Calculated properties

* orthorhombic GdAcO₃ (Pnma): DFT (r2SCAN) cell volume V 330.6 Å³, number of formula units Z 4